First-principles data

r2SCAN run on MgSiP2 (Pna21), (010) surface, ending in P over MgSi finished: outer atoms move out from slab middle (P) = 0.19 Å
r2SCAN run on Al2 Ba3 N4 (No. 52), (0 1 1)-oriented surface, outermost layer half a layer of N, subsurface half a layer of Al, half a layer of N and Ba finished: outer atoms move out from slab middle (N) = -0.42 Å
r2SCAN run on ullmannite-type IrSbSe (P213), (100) surface, ending in SbSe over 2 Ir finished: outer atoms move out from slab middle (Se) = -0.06 Å, outer atoms move out from slab middle (Sb) = 0.02 Å
r2SCAN+U run on alpha-NiMoO4 (C2/m), (11-1) surface, ending in 2 O over O finished: outer atoms move out from slab middle (O) = -0.07 Å
r2SCAN+rVV10 run on CuInGa4Se8 (P-42m), (101) surface, ending in Se over Se and Ga finished: outer atoms move out from slab middle (Se) = 0.06 Å
r2SCAN run on C3 Hf2 Nb1 (No. 164), (10-11)-oriented surface, outermost layer half a layer of Nb, subsurface C finished: outer atoms move out from slab middle (Nb) = -0.20 Å
r2SCAN run on Co1 Pd1 Sb2 (No. 164), (10-11)-oriented surface, outermost layer half a layer of Co, subsurface Sb finished: outer atoms move out from slab middle (Co) = -0.25 Å
r2SCAN+rVV10 run on Cl18 Lu1 Nb6 (No. 148), (10-14)-oriented surface, outermost layer Cl, subsurface Cl, Cl, Cl, Nb and Cl finished: outer atoms move out from slab middle (Cl) = -0.01 Å
r2SCAN run on Ca3 Ir1 O6 (No. 14), (0 1 0)-oriented surface, outermost layer O, subsurface O finished: outer atoms move out from slab middle (O) = -0.17 Å
r2SCAN run on CdAsP (I212121), (011) surface, ending in half a plane of Cd over As finished: outer atoms move out from slab middle (Cd) = -0.58 Å
r2SCAN run on YPdSn (Pnma), (001) surface, ending in PdSn over Y finished: outer atoms move out from slab middle (Sn) = 0.09 Å, outer atoms move out from slab middle (Pd) = -0.26 Å
r2SCAN run on rutile-like cobalt dicyanamide, (1 0 0)-oriented surface, outermost layer N (out of 3 N), subsurface half a layer of C, 2 N (out of 3 N) and Co finished: outer atoms move out from slab middle (N) = 0.32 Å
r2SCAN run on S2 Se1 Zn3 (No. 9), (0 1 0)-oriented surface, outermost layer Zn2SeS, subsurface Zn2S2 finished: outer atoms move out from slab middle (Zn) = -0.45 Å, outer atoms move out from slab middle (Se) = 0.19 Å, outer atoms move out from slab middle (S) = 0.08 Å
r2SCAN run on LaBN2 (P-1), (010) surface, ending in N over B finished: outer atoms move out from slab middle (N) = -0.38 Å
r2SCAN run on Sr2ZnGe2O7 melilite, (1 0 0)-oriented surface, outermost layer O, subsurface Sr finished: outer atoms move out from slab middle (O) = -0.28 Å
r2SCAN run on Cr2S3 (P-31c), (2-1-14) surface, ending in 3 S over 4 Cr finished: outer atoms move out from slab middle (S) = 0.01 Å
r2SCAN run on wolframite-type MgWO4 (P2/c), (010) surface, ending in 2 O over Mg finished: outer atoms move out from slab middle (O) = 0.03 Å
r2SCAN run on N3 Sc1 Y2 (No. 164), (10-10)-oriented surface, outermost layer YN, subsurface ScN finished: outer atoms move out from slab middle (Y) = -0.15 Å, outer atoms move out from slab middle (N) = -0.40 Å
r2SCAN run on Ti2S3 (R-3), (11-23) surface, ending in half a plane of Ti over 3 S finished: outer atoms move out from slab middle (Ti) = -1.83 Å
r2SCAN+rVV10 run on Ba1 C2 F2 O6 Pb2 (No. 166), (0001)-oriented surface, outermost layer Pb, subsurface CO3 finished: outer atoms move out from slab middle (Pb) = 0.00 Å
r2SCAN run on Sm3Tl5 (Cmcm), (111) surface, ending in Tl over Tl and Sm finished: outer atoms move out from slab middle (Tl) = -0.14 Å
r2SCAN run on Pt1 Sm1 Sn1 (No. 62), (1 0 1)-oriented surface, outermost layer Sm2Pt, subsurface Sn finished: outer atoms move out from slab middle (Pt) = -0.51 Å
r2SCAN run on Ga2 Ge2 O7 (No. 14), (0 1 0)-oriented surface, outermost layer O, subsurface O and Ga finished: outer atoms move out from slab middle (O) = -0.06 Å
r2SCAN+U run on γ-CoV2O6 (P-1), (010) surface, ending in O (out of 3 O) over 2 O (out of 3 O) and V finished: outer atoms move out from slab middle (O) = 0.00 Å
r2SCAN run on Ga1 Sn1 Sr1 (No. 194), (0001)-oriented surface, outermost layer half a layer of Sr, subsurface Sn finished: outer atoms move out from slab middle (Sr) = -0.37 Å
r2SCAN run on Hf1 N1 Ti2 (No. 65), (1 0 0)-oriented surface, outermost layer Hf1 N1 Ti2, subsurface Hf1 N1 Ti2 finished: outer atoms move out from slab middle (Ti) = -0.03 Å, outer atoms move out from slab middle (Hf) = -0.11 Å, outer atoms move out from slab middle (N) = 0.10 Å
r2SCAN run on S3 Ta1 Tl1 (No. 62), (1 0 0)-oriented surface, outermost layer Tl (out of TlS), subsurface S, half a layer of S, Ta, TlS, S (out of TlS) and Ta finished: outer atoms move out from slab middle (Tl) = -0.34 Å
r2SCAN run on barium tungstate-II, (0 0 1)-oriented surface, outermost layer O, subsurface 2 O finished: outer atoms move out from slab middle (O) = -0.05 Å
r2SCAN run on C3 N1 Ti4 (No. 166), (0001)-oriented surface, outermost layer half a layer of N, subsurface Ti finished: outer atoms move out from slab middle (N) = -0.27 Å
r2SCAN+rVV10 run on Cu2 Te3 Zr1 (No. 12), (2 0 -1)-oriented surface, outermost layer Te, subsurface Te and Zr finished: outer atoms move out from slab middle (Te) = 0.01 Å
r2SCAN run on Zr5Ge3N (P63/mcm), (11-22) surface, ending in Ge over 2 Zr finished: outer atoms move out from slab middle (Ge) = -0.16 Å
r2SCAN run on scandium monotelluride (No. 194), (10-10)-oriented surface, outermost layer Te (out of Sc2Te), subsurface 2 Sc (out of Sc2Te) and 2 Te finished: outer atoms move out from slab middle (Te) = -0.12 Å